Computed values

formula	symmetry	functional	U-site μ_spin magnitude (incl. SOC) [μ_B]	net spin moment with SOC [μB per formula unit]
Li4Sc3USe8	R-3m	r2SCAN	2.27	2.87